First-principles data

Within vdW-DF-cx, body-centered cubic Ta is found to have a volume of the conventional unit cell (2 atoms) of 35.49 Å³ and a volume per atom of 17.75 Å³.

orthorhombic NaBF4 was studied in DFT (PBE), where its volume of the conventional unit cell equals 307.9 Å³ and its number of formula units Z equals 4.

TiNbN2 (#123) was studied in DFT (PBEsol), where its volume of the conventional unit cell (Z = 1) equals 39.77 Å³.

Ca2MgSi2Se7 (#113) was studied in r2SCAN meta-GGA, where its volume of the conventional unit cell equals 657.0 Å³, its number of atoms in the cell equals 24 and its volume per atom equals 27.37 Å³.

Within HSE06 hybrid DFT, Li2CdSnTe4 (#121) is found to have a volume of the conventional unit cell (Z = 2) of 525.7 Å³.

Hg3HfTi2N6 (C2/m) was studied in HSE06 hybrid DFT, where its volume of the conventional unit cell equals 326.6 Å³, its number of formula units Z equals 2 and its volume per atom equals 13.61 Å³.

Within PET-OMAD-S (machine-learned potential), SiSO (#24) is found to have a volume of the conventional unit cell (Z = 4) of 219.0 Å³ and a volume per atom of 18.25 Å³.

Sr3CaCl8 (#221) was studied in DFT (PBEsol), where its volume of the conventional unit cell equals 320.7 Å³, its number of formula units Z equals 1 and its volume per atom equals 26.72 Å³.